DFT results

OFR2 gives tetragonal Sc-Ru-Pt-Sn compound ScRuPtSn (I$\bar{4}$m2, #119) a formation enthalpy of -0.7 eV atom⁻¹.

r²SCAN predicts that hexagonal Y-Co-Al-Sn compound Y$_3$CoAl$_3$Sn$_2$ (P$\bar{6}$2m, #189) has a formation enthalpy of -0.6 eV atom⁻¹.

GGA-PBEsol gives LaNi (Cmcm) a formation enthalpy of -0.3 eV atom⁻¹. As measured, it has a formation enthalpy of -49.6 kJ/mol (298 K, high temperature calorimetry).

r²SCAN predicts that orthorhombic silver trifluoride (Pnma, #62) has a formation enthalpy of -1.2 eV atom⁻¹.

PET-OMAD-S (machine-learned potential) predicts that rhombohedral Sn$_2$Ge$_2$Pb$_3$ (R3m, #160) has a formation enthalpy of 0.2 eV atom⁻¹.

r²SCAN gives monoclinic ZnLaSrSbO$_6$ (P2$_1$, #4) a formation enthalpy of -2.6 eV atom⁻¹.

r²SCAN predicts that orthorhombic RbSiH$_5$ (Ima2, #46) has a formation enthalpy of -0.1 eV atom⁻¹.

LDA gives Ga2STe2 (I41md) a formation enthalpy of -0.3 eV atom⁻¹.

HSE predicts that cubic Ca-Ag-La compound CaAg$_2$La (Fm$\bar{3}$m, #225) has a formation enthalpy of -0.3 eV atom⁻¹.

r2SCAN+rVV10 predicts that Bi2W2O9 (Pbcn) has a formation enthalpy of -2.0 eV atom⁻¹.

RPA@r2SCAN predicts that SiSbH (P3m1) has a formation enthalpy of 0.2 eV atom⁻¹.

r2SCAN+rVV10 predicts that orthorhombic Y$_4$SeS$_5$ (Immm, #71) has a formation enthalpy of -2.3 eV atom⁻¹.

r²SCAN gives Ti4WBi2 (I4/mcm) a formation enthalpy of -0.1 eV atom⁻¹.

r²SCAN predicts that rhombohedral KH$_3$Cl$_4$ (R$\bar{3}$c, #167) has a formation enthalpy of -1.0 eV atom⁻¹.

HSE predicts that Al8Si (I4/mmm) (remark: doubtful: it includes the strain energy of another functional's geometry) has a formation enthalpy of 0.1 eV atom⁻¹.

r²SCAN predicts that monoclinic SnHgCu$_2$Se$_3$S (Cm, #8) has a formation enthalpy of -0.3 eV atom⁻¹.

BLYP predicts that tetragonal Pt-Cu compound PtCu (P4mm, #99) has a formation enthalpy of -0.1 eV atom⁻¹.

r2SCAN+rVV10 gives orthorhombic PdCs$_2$Br$_2$Cl$_2$ (Cmmm, #65) a formation enthalpy of -1.5 eV atom⁻¹.

r²SCAN predicts that Ti4WPd3 (P4/mmm) has a formation enthalpy of -0.4 eV atom⁻¹.

LDA predicts that Ba4C2N4Br2ICl (P1) (remark: doubtful: it includes the strain energy of another functional's geometry) has a formation enthalpy of -1.7 eV atom⁻¹.

r²SCAN gives monoclinic CdMgSn$_2$Pb$_2$Se$_6$ (C2, #5) a formation enthalpy of -0.7 eV atom⁻¹.

r²SCAN predicts that Sc2Ni4Ga3 (R-3m) has a formation enthalpy of -0.5 eV atom⁻¹.

r²SCAN predicts that BaPd3Al2 (P6/mmm) has a formation enthalpy of -0.8 eV atom⁻¹.

SevenNet-0+D3(BJ) (machine-learned potential) gives cubic calcium aluminum tantalum oxide Ca$_2$AlTaO$_6$ (Fm$\bar{3}$m, #225) a formation enthalpy of -3.2 eV atom⁻¹.

r2SCAN+rVV10 predicts that cubic Ga$_2$Ca$_3$Si$_3$O$_{12}$ (Ia$\bar{3}$d, #230) has a formation enthalpy of -3.1 eV atom⁻¹.

r2SCAN+U predicts that Cu3O2 (Cmmm) has a formation enthalpy of -0.6 eV atom⁻¹.

r2SCAN+U predicts that trigonal sodium strontium plutonium chloride NaSrPuCl$_6$ (P$\bar{3}$1c, #163) has a formation enthalpy of -2.5 eV atom⁻¹.

r2SCAN+U predicts that cubic VPbO$_3$ has a formation enthalpy of -2.0 eV atom⁻¹.

r2SCAN+rVV10 predicts that tetragonal silver germanide Ag$_8$Ge (I4/mmm, #139) has a formation enthalpy of 0.1 eV atom⁻¹.

HSE gives Ti2O (Cmcm) (remark: doubtful: it includes the strain energy of another functional's geometry) a formation enthalpy of -1.9 eV atom⁻¹.

SOGGA11 predicts that tetragonal titanium tantalum silicide TiTa$_2$Si$_2$ (P4/mbm, #127) has a formation enthalpy of -0.6 eV atom⁻¹.

r²SCAN predicts that ZnTiF6 (R-3) has a formation enthalpy of -3.3 eV atom⁻¹.